r2SCAN run on Ga₅PNAs₂Sb [Cm, monoclinic] finished: volume of the conventional unit cell = 411.5 Å³, number of atoms in the cell = 20
r2SCAN run on Au₅Zn₃ [P4/mmm, tetragonal] finished: volume of the conventional unit cell (Z = 1) = 129.0 Å³, volume per atom = 16.12 Å³
r2SCAN run on AlGa₃O₆ [R3, rhombohedral] finished: volume of the conventional unit cell (hexagonal axes) = 280.3 Å³, number of atoms in the cell = 30, volume per atom = 9.344 Å³
SevenNet-l3i5 (machine-learned potential) run on UWN4 [P4/mmm] finished: volume of the conventional unit cell = 66.42 Å³, number of formula units Z = 1, volume per atom = 11.07 Å³
PBEsol run on Mg₂CdHg₃O₆ [R3, rhombohedral] finished: volume of the conventional unit cell (hexagonal axes) = 543.2 Å³, number of formula units Z = 3
PBEsol run on Hf₃Nb₃Al₆C₁₀ [P3̄m1, trigonal] finished: volume of the conventional unit cell = 251.5 Å³, number of formula units Z = 1, volume per atom = 11.43 Å³
r2SCAN run on GaRhF₆ [P4̄2₁m, tetragonal] finished: volume of the conventional unit cell (Z = 2) = 190.2 Å³
GAM run on TiP [Fm-3m] finished: volume of the conventional unit cell = 117.2 Å³, number of formula units Z = 4
r2SCAN run on HfZrPdCu [Amm2, orthorhombic] finished: volume of the conventional unit cell = 144.3 Å³, number of formula units Z = 2, volume per atom = 18.04 Å³
r2SCAN run on YScNi₂Si₄ [Amm2, orthorhombic] finished: volume of the conventional unit cell (16 atoms) = 247.4 Å³
r2SCAN run on Ta3NbO10 [Pmm2] finished: volume of the conventional unit cell = 174.4 Å³, number of formula units Z = 1
r2SCAN run on IrAg [R3̄m, rhombohedral] finished: volume of the conventional unit cell (hexagonal axes, Z = 6) = 186.2 Å³
BEEF-vdW run on Ta [Im-3m] finished: volume of the conventional unit cell (2 atoms) = 36.70 Å³
r²SCAN+rVV10 run on Pt8Te [P-3m1] finished: volume of the conventional unit cell (Z = 2) = 327.1 Å³
PBE run on TiMo [P2₁/m, monoclinic] finished: volume of the conventional unit cell = 64.22 Å³, number of atoms in the cell = 4, volume per atom = 16.05 Å³
r2SCAN run on La3YIn4 [P4/mmm] finished: volume of the conventional unit cell = 238.4 Å³, number of atoms in the cell = 8, volume per atom = 29.80 Å³
r²SCAN+rVV10 run on α-CsPbI3 [Pm-3m] finished: volume of the conventional unit cell = 246.4 Å³, number of atoms in the cell = 5
rigid-ion Morse (force field) run on LiNbO3-type zinc metagermanate finished: volume of the conventional unit cell (hexagonal axes, Z = 6) = 283.4 Å³
PBE run on In₂GaAlN₄ [Cm, monoclinic] finished: volume of the conventional unit cell = 215.8 Å³, number of formula units Z = 2, volume per atom = 13.49 Å³
r²SCAN+U+rVV10 run on orthorhombic calcium titanium oxide finished: volume of the conventional unit cell (Z = 4) = 221.8 Å³
PBEsol run on Co₄Cu [Cm, monoclinic] finished: volume of the conventional unit cell = 210.7 Å³, number of atoms in the cell = 20
r²SCAN+rVV10 run on CH₃NH₃AsO₂·H₂O [P2₁, monoclinic] finished: volume of the conventional unit cell (Z = 2) = 256.5 Å³, volume per atom = 9.160 Å³
PBE+U run on CaZrO3 [Imma] finished: volume of the conventional unit cell = 267.8 Å³, number of atoms in the cell = 20
r²SCAN+rVV10 run on CsLi₂(NH₂)₃ [Cmcm, orthorhombic] finished: volume of the conventional unit cell (48 atoms) = 508.3 Å³, volume per atom = 10.59 Å³
HSE06 run on HfZrSi [Ima2, orthorhombic] finished: volume of the conventional unit cell (Z = 4) = 227.9 Å³
r2SCAN run on La4AgSn8 [Pmm2] finished: volume of the conventional unit cell (Z = 1) = 378.7 Å³
r2SCAN run on Ga₂SSeTe [Cc, monoclinic] finished: volume of the conventional unit cell = 539.9 Å³, number of atoms in the cell = 20, volume per atom = 27.00 Å³
r2SCAN run on Mg₃Hg₂ZnS₆ [P3m1, trigonal] finished: volume of the conventional unit cell = 279.1 Å³, number of formula units Z = 1
PBEsol run on WVGe₂Si₂ [Amm2, orthorhombic] finished: volume of the conventional unit cell = 165.5 Å³, number of atoms in the cell = 12
SevenNet-l3i5 (machine-learned potential) run on LaAg3AuSi2 [Amm2] finished: volume of the conventional unit cell (14 atoms) = 274.3 Å³
r2SCAN run on GaSbO4 [C2/m] finished: volume of the conventional unit cell = 298.7 Å³, number of formula units Z = 4
PBE+D3(BJ) run on Mg₃PAs [Cmme, orthorhombic] finished: volume of the conventional unit cell = 437.8 Å³, number of formula units Z = 4